Simulation summary

| Compound | Space group | Functional | Result |
|---|---|---|---|
| Li2HfAl9 | P4/mmm, No. 123 | r2SCAN | mean Bader basin volume (Li) 3.3 Å³; mean Bader basin volume (Hf) 17.0 Å³; mean Bader basin volume (Al) 19.0 Å³ |
| orthorhombic Ba2ZnSb2 (010) covered by rhombohedral Sb (0001) | - | r²SCAN+rVV10 | shortest distance across 3.51 Å; interface dipole 1.20 eV |
| Sc2FeIr5B2 | P4/mbm, No. 127 | r2SCAN | shear modulus 117 GPa; Young's modulus 304 GPa; Poisson ratio 0.30; density 14.1 g/cm³; hydrostatic bulk modulus 251 GPa; universal anisotropy index 0.25 |
| Ag3As2Se4 | C2/c, No. 15 | r2SCAN | plasma frequency 2.04 eV; rms Fermi velocity 3.61 ×10⁵ m/s; resistivity times mean free path 47.9 ×10⁻¹⁶ Ω m²; lowest plasma frequency 0.62 eV; highest plasma frequency 3.15 eV; resistivity times mean free path along best axis 21.5 ×10⁻¹⁶ Ω m² |
| scheelite LuNbO4 | - | r2SCAN | highest mode slope 1.8 cm-1/GPa; highest mode Gruneisen parameter 0.34; least Gruneisen parameter of modes from 50 cm-1 -1.6; bulk modulus 150 GPa |
| Ra4Hg2SnBi | P4/mmm | isotropic Eliashberg theory in r²SCAN | superconducting temperature by isotropic Eliashberg theory in r2SCAN 0.2 K |
| Ti2AuB2 | Cmmm, No. 65 | r2SCAN | reflectance (450 nm) 47 %; reflectance (550 nm) 48 %; reflectance (633 nm) 49 %; reflectance (650 nm) 49 % |
| K2MgFeCl6 | C2/m, No. 12 | HSE06 | sizes of the largest moments within atomic spheres (Fe) 3.61 μB |